compound	space group	method	remark	unit cell dimension c [angstrom]
intermetallic CoPd<sub>3</sub>Ni<sub>4</sub>	#123	r²SCAN	doubtful	14.13